Simulation summary

Crystal & Symmetry & Method & Result \\
\hline
intermetallic V4CrW & P2/m, #10 & MACE-MPA-0 (machine-learned potential) & unit-cell volume 81.33 Å³; number of atoms in the cell 6; volume per atom 13.55 Å³ \\
WTeO6 & P4/mmm & MACE-MPA-0 (machine-learned potential) & volume of the conventional unit cell 113.7 Å³; number of atoms in the cell 8 \\
HfNiSi & P-62m & r²SCAN & volume of the conventional unit cell 130.1 Å³; number of atoms in the cell 9 \\
ZrTiO4 & I41/amd & PET-OMAD-S (machine-learned potential) & volume of the unit cell 292.0 Å³; number of atoms in the cell 24 \\
potassium copper iron sulfide (KCuFe2S4) & Cc, #9 & r²SCAN & unit cell volume 758.7 Å³; number of atoms in the cell 32; volume per atom 23.71 Å³ \\
intermetallic MnFePt2 & Pmmm, #47 & MACE-MPA-0 (machine-learned potential) & unit cell volume 57.72 Å³; number of atoms in the cell 4 \\
RhSbSe & P213 & r²SCAN+rVV10 & unit cell volume (Z = 4) 238.3 Å³ \\
TiTaCN & R3m, #160 & GGA-PBEsol & conventional cell volume (hexagonal axes, 12 atoms) 122.8 Å³ \\